SnGeSSe [R3m] by r2SCAN => ΔH_f -0.3 eV per atom
Na3OBr [Pm-3m] by r2SCAN => E_above_hull 0.0 meV/atom, cohesive energy 3.04 eV per atom, D_calc 2.93 g/cm3
R-3c AlF3(01-12) on R-3c Ga2O3(10-11), fit 2 by r2SCAN+rVV10 => work of separation 1.46 J/m^2, minimum atom–atom distance between film and substrate 1.87 Å, dipole potential step across the interface 2.18 eV
AsF5 [P63/mmc] by r2SCAN+SOC => spin-orbit-induced spin splitting in the valence band 0.00 meV, spin-splitting parameter α of the valence band 0.00 eV Å, CB spin splitting 0.00 meV, conduction-band spin-splitting coefficient α 0.00 eV Å
Ti6Sr2O11N2 [Cm] by r2SCAN => elastic constant C46 13.2 GPa
ZrHfS2Se2 [Cm] by HSE12s => calculated lowest direct bandgap 1.361 eV
BaPBiO6 [P312] by r2SCAN => lowest q = 0 optical phonon frequency ν_opt (minus sign if imaginary) 93.24 1/cm, mean electronic dielectric constant ε_∞ 3.950, long-wavelength index of refraction (isotropic average) 1.987, n_e − n_o -0.344
Al3Ga4NAs6 [R3m], on the lattice of Ga4Al3NP6 by HSE06 => calculated lowest direct bandgap 0.689 eV
amorphous Si–La–Al–Mg–O (12.4 at.% Si, 10.9 at.% La, 9.3 at.% Al, 6.2 at.% Mg and 61.2 at.% O) by a learned potential => mass density ρ_m 3.905 g/cm3, number density 72.681 atoms/nm³, ⟨CN_cation⟩ 5.081
Zn5NiSc6 [Cmmm] by r2SCAN => mean imaginary dielectric constant ε₂ due to interband transitions at wavelengths of 800 to 2500 nm 16
InCdAgSe3 [Cm], holes by r2SCAN+SOC (remark: The undoped crystal's own electrons and holes change the coefficient by 10 μV/K or more up to 10¹⁸ per cm³ at 300 K, up to 10¹⁹ at 600 K and up to 10²⁰ at 900 K, and the second set's often at heavier doping and lower temperature too. Those values, of which some even have their sign reversed, hang on the gap, and on giving electrons and holes the same relaxation time. r2SCAN usually makes a gap too narrow. HSE06 gives these bands a gap of 0.71 eV) => 600 K Seebeck coefficient when doped to 1e+18 carriers per cubic centimeter -73 μV/K, 600 K Seebeck coefficient when doped to 1e+19 carriers per cubic centimeter 256 μV/K, 600 K Seebeck coefficient when doped to 1e+20 carriers per cubic centimeter 221 μV/K, 600 K Seebeck coefficient when doped to 1e+21 carriers per cubic centimeter 57 μV/K
chalcopyrite CdGeAs2 [I-42d] by vdW-DF3-opt1 (remark: doubtful: the k-points may have missed a band edge, or a crossing of bands) => calculated HOMO-LUMO gap 0.197 eV
P63/mmc Hf2S(0001) on Cmcm V2B3(111) by r2SCAN+rVV10 => work of separation 4.50 J/m^2, minimum atom–atom distance between film and substrate 2.26 Å, Φ(Hf2S) − Φ(V2B3) -0.317 eV
Ni6PtCo2Fe3 [Pm] by SCAN => net magnetization 1.4 μ_B/atom
Co2ScBC [Cmcm] by r2SCAN => small-sphere absorption in water over the 400–700 nm range 14 μm²/μm³, small-sphere absorption in water over the 700–1350 nm range 4.9 μm²/μm³
Cd2Ge2As3P [C2], electrons in the conduction band by r2SCAN+SOC (remark: The undoped crystal's own electrons and holes change the coefficient by 10 μV/K or more up to 10¹⁸ per cm³ at 900 K, and the second set's often at heavier doping and lower temperature too. Those values hang on the gap, and on giving electrons and holes the same relaxation time. r2SCAN usually makes a gap too narrow. HSE06 gives these bands a gap of 0.83 eV) => maximum power factor divided by relaxation time at 600 K with a Seebeck coefficient magnitude of at least 100 μV/K 2.1 ×10¹⁰ W/(m K² s)
FeGaB glass (atomic ratio Fe:Ga:B = 66:8:26) by r2SCAN (remark: a learned potential made the glass) => specific heat capacity in the harmonic approximation at 500 K 0.515 J/(g K), specific heat capacity in the harmonic approximation at 600 K 0.525 J/(g K)
CaSrBa2Te4 [Cmmm] by r2SCAN+D3(BJ) => ΔH_f -2.0 eV per atom
CaTa2O21P6 [C2/m], hydrogen interstitial (H_i) by r2SCAN with HSE06 band edges (remark: further charges may be stable) => charge-state transition level (+/0) referenced to the VBM 3.82 eV, charge-state transition level (+/0) under the CBM 1.00 eV
YIrPtSi2 [P4/nmm] by r2SCAN => wavelength at the reflectance minimum 480 nm, reflectance R(λ_dip) 41 %
Bi3Mg4Na [R-3m] by r2SCAN+rVV10 => E_above_hull 0.0 meV/atom, cohesive energy 2.39 eV per atom, D_calc 5.27 g/cm3, ΔH_f (incl. SOC) -0.365 eV per atom
MgSO3 [Pnma] by r2SCAN shifted to the HSE06 gap => refractive index extrapolated to infinite wavelength 1.66, high-frequency dielectric constant 2.76, optical constant n at 589 nm 1.68, birefringence Δn at long wavelengths 0.082, birefringence value (Δn) at λ = 589 nm 0.086, Abbe value 56
(100) Cr2Bi6O15 surface [Ccc2], terminated by half a layer of O over O by r2SCAN => outward displacement of the outermost O atoms relative to the slab centre -2.12 Å
Al3CsP6O20 [Aea2] by r2SCAN => ΔH_f -2.7 eV per atom
V3SrO7 [Pnma], Sr–V exchange defect, charge: 0 by r2SCAN+U (remark: ends as another defect, in which an exchanged atom lies far from the site that it was given) => antisite pair formation energy (nearby sites) 2.13 eV
CdI2-type HfSe2, +1% uniaxial strain along [0001] by SCAN+rVV10 => atomic volume 25 A^3/atom
Cu6SrAs2 [P4/mmm] by PBEsol => ΔH_f -0.3 eV per atom
Pt5Y [Cmmm] by r2SCAN => Y 4d orbital occupancy per atom 2.2, occupied Y 4d band center relative to the Fermi level -3.51 eV, Pt 5d orbital occupancy per atom 9.0, occupied Pt 5d band center relative to the Fermi level -3.12 eV
ZrBaAs2 [R3m] by r2SCAN+rVV10 => Ba 5p orbital occupancy per atom 6.0, occupied Ba 5p band center relative to the Fermi level -13.57 eV, Zr 4d orbital occupancy per atom 2.7, As 4s orbital occupancy per atom 1.7, occupied As 4s band center relative to the Fermi level -10.19 eV, As 4p orbital occupancy per atom 4.2
Au2GeP2 [C2/m] by r2SCAN => ΔH_f -0.1 eV per atom
modified spinel Mg2SiO4, magnesium vacancy defect (VMg), site 4a at 0 0 0 by HSE06 => charge-state transition level (-/2-) referenced to the VBM 1.24 eV, charge-state transition level (-/2-) under the CBM 5.39 eV
PtZnO3 [R-3], electrons in the conduction band by r2SCAN+SOC => 900 K Seebeck coefficient when doped to 1e+18 carriers per cubic centimeter -784 μV/K, 900 K Seebeck coefficient when doped to 1e+19 carriers per cubic centimeter -586 μV/K, 900 K Seebeck coefficient when doped to 1e+20 carriers per cubic centimeter -388 μV/K, 900 K Seebeck coefficient when doped to 1e+21 carriers per cubic centimeter -191 μV/K